DFT results

crystal & symmetry & theory & result \\
\hline
Nd2PdTe3 & No. 62 & r2SCAN+rVV10 & unit-cell volume 673.9 Å³; number of atoms in the cell 24; volume per atom 28.08 Å³ \\
InAlGa2S6 & No. 8 & PET-OMat-S (machine-learned potential) & unit cell volume 417.0 Å³; number of formula units Z 2 \\